Na<sub>2</sub>SiN<sub>2</sub> (Pbcn, orthorhombic); r2SCAN; nearest neighbours (Si–N) 1.76 Å; nearest neighbours (Na–N) 2.38 Å
Sc3RhCu (Cmcm); r2SCAN; nearest neighbours (Sc–Rh) 2.75 Å; nearest neighbours (Sc–Cu) 2.77 Å
Er<sub>3</sub>ONS<sub>2</sub> (C2/m, monoclinic); r2SCAN; nearest neighbours (Er–N) 2.13 Å; nearest neighbours (Er–O) 2.21 Å; nearest neighbours (Er–S) 2.70 Å
CaEu2Po3 (P-3m1); r²SCAN+rVV10; nearest neighbours (Ca–Po) 3.26 Å; nearest neighbours (Eu–Po) 3.33 Å
K<sub>2</sub>Pb<sub>3</sub>F<sub>8</sub> (C2/m, monoclinic); r2SCAN; nearest neighbours (Pb–F) 2.40 Å; nearest neighbours (K–F) 2.64 Å
PbTm₂Se₄ (Pnma); r²SCAN+rVV10; nearest neighbours (Tm–Se) 2.76 Å; nearest neighbours (Pb–Se) 3.09 Å
BaC<sub>2</sub>O<sub>4</sub>·2H<sub>2</sub>O (P2<sub>1</sub>/c, monoclinic); r²SCAN+rVV10; nearest neighbours (H–O) 0.98 Å; nearest neighbours (C–O) 1.25 Å; nearest neighbours (Ba–O) 2.71 Å
La<sub>2</sub>ScNi<sub>3</sub>Ge<sub>4</sub> (P-4m2, tetragonal); r2SCAN; nearest neighbours (Ni–Ge) 2.41 Å; nearest neighbours (Sc–Ge) 2.67 Å; nearest neighbours (La–Ge) 3.20 Å
Sr6RhZn2 (P21/c); r2SCAN; nearest neighbours (Sr–Rh) 2.89 Å; nearest neighbours (Sr–Zn) 3.30 Å
Li<sub>3</sub>Pm<sub>3</sub>ZrSe<sub>8</sub> (R-3m, rhombohedral); r²SCAN+rVV10; nearest neighbours (Zr–Se) 2.72 Å; nearest neighbours (Li–Se) 2.81 Å; nearest neighbours (Pm–Se) 2.90 Å
Y<sub>5</sub>Te (P4/mmm, tetragonal); r2SCAN; nearest neighbours (Y–Te) 3.25 Å; nearest neighbours (Y–Y) 3.47 Å
MnAg<sub>4</sub>Au<sub>3</sub> (C2/m, monoclinic); r2SCAN; nearest neighbours (Ag–Ag) 2.85 Å; nearest neighbours (Au–Au) 2.86 Å; nearest neighbours (Mn–Au) 2.87 Å
V<sub>5</sub>Mo<sub>2</sub>Al<sub>2</sub> (P-1, triclinic); r2SCAN; nearest neighbours (V–Al) 2.60 Å; nearest neighbours (Mo–Mo) 2.62 Å; nearest neighbours (V–V) 2.62 Å
Li<sub>5</sub>AlS<sub>4</sub> (Pmmn, orthorhombic); r2SCAN; nearest neighbours (Al–S) 2.25 Å; nearest neighbours (Li–S) 2.43 Å
C<sub>14</sub>H<sub>18</sub>N<sub>4</sub>O<sub>4</sub> (P2<sub>1</sub>/c, monoclinic); r²SCAN+rVV10; nearest neighbours (H–N) 1.03 Å; nearest neighbours (C–H) 1.08 Å; nearest neighbours (C–O) 1.26 Å; nearest neighbours (C–N) 1.33 Å; nearest neighbours (C–C) 1.39 Å
Sr<sub>10</sub>MgRu<sub>4</sub>O<sub>20</sub> (I4/m, tetragonal); r2SCAN; nearest neighbours (Ru–O) 1.87 Å; nearest neighbours (Mg–O) 2.00 Å; nearest neighbours (Sr–O) 2.39 Å
Ba<sub>2</sub>Pd<sub>4</sub>ZnSb<sub>3</sub> (P-4m2, tetragonal); r2SCAN; nearest neighbours (Pd–Sb) 2.66 Å; nearest neighbours (Pd–Zn) 2.66 Å; nearest neighbours (Ba–Pd) 3.54 Å
Sr₂YMn₂O₇ (P2₁/m); r²SCAN+U; nearest neighbours (Mn–O) 1.91 Å; nearest neighbours (Y–O) 2.26 Å; nearest neighbours (Sr–O) 2.36 Å
C18H24CuN2O16S2 (P-1); r²SCAN+rVV10; nearest neighbours (H–O) 0.97 Å; nearest neighbours (N–H) 1.02 Å; nearest neighbours (H–C) 1.08 Å; nearest neighbours (C–O) 1.23 Å; nearest neighbours (C–C) 1.39 Å; nearest neighbours (O–S) 1.44 Å
LiCu<sub>2</sub>VSe<sub>4</sub> (P-42m, tetragonal); r2SCAN; nearest neighbours (V–Se) 2.33 Å; nearest neighbours (Cu–Se) 2.39 Å; nearest neighbours (Li–Se) 2.55 Å
Cs<sub>3</sub>AuIBr (P2<sub>1</sub>/m, monoclinic); r²SCAN+rVV10; nearest neighbours (Au–Au) 2.81 Å; nearest neighbours (Cs–Au) 3.42 Å; nearest neighbours (Cs–Br) 3.52 Å; nearest neighbours (Cs–I) 3.77 Å
Ce4Y2O11 (P-4m2); r2SCAN; nearest neighbours (Y–O) 2.15 Å; nearest neighbours (Ce–O) 2.27 Å
TiSe3 (P21/m); r²SCAN+rVV10; nearest neighbours (Se–Se) 2.32 Å; nearest neighbours (Ti–Se) 2.59 Å
TiMnCo (Imma, orthorhombic); r2SCAN; nearest neighbours (Co–Co) 2.40 Å; nearest neighbours (Mn–Co) 2.41 Å; nearest neighbours (Ti–Co) 2.71 Å